DFT results

At the DFT (r2SCAN) level, Sc₃Pt₂Al (Immm, orthorhombic) shows a maximum first-shell bond length around aluminum of 3.129 Å.